DFT results

crystal, space group, case, theory, result
HfIr2Zn, P4/mmm, -, OFR2, calculated Eg 0.00 eV
TlAgS, Pnma, -, r²SCAN shifted to the HSE06 gap, long-wavelength refractive index 3.11; clamped-ion dielectric permittivity ε(∞) 9.66; n(589 nm) 3.48; long-wavelength birefringence 0.211; birefringence Δn at 589 nm 0.313; optical absorption edge at 1 μm⁻¹ (direct transitions only) 1.32 eV
FeV2O4, I4_1/a, -, r²SCAN+U, per-axis rms displacement of Fe atoms from equilibrium at 0 K 0.045 angstrom; per-axis rms displacement of V atoms from equilibrium at 0 K 0.039 angstrom; per-axis rms displacement of O atoms from equilibrium at 0 K 0.053 angstrom
YWO4, Cmmm, -3% isotropic strain within the (001) plane, PET-OMAD-S (machine-learned potential), lowest ω_opt(Γ) (< 0 if imaginary) -65.03 1/cm